r²SCAN gives Nb2Pd9Bi (P4/mmm) a resistivity–mean free path product along the worst axis of 37.5 ×10⁻¹⁶ Ω m².

HSE06 predicts that rocksalt lead polonide(111) (a half layer of Po termination above Pb, from the bulk band edges) has a surface ionization energy of 5.03 eV.

r²SCAN predicts that indium aluminum iridium oxide (InAlIrO6) (P-31c) has a G of 86.1 GPa, a Young modulus of 223 GPa, a Poisson ratio of 0.30, a crystal density of 7.26 g cm⁻³, a bulk modulus (K) of 177 GPa and a universal anisotropy factor A_U of 0.24.

r²SCAN predicts that Ba3SrP2N6 (P-3m1) has a zz component of the N electric-field-gradient tensor in its principal axis system of -3.61 ×10²¹ V/m², an EFG asymmetry (N) of 0.38, an absolute value of eQV_zz/h at the nitrogen nucleus of 1.79 MHz and a highest N NQR frequency of 1.51 MHz.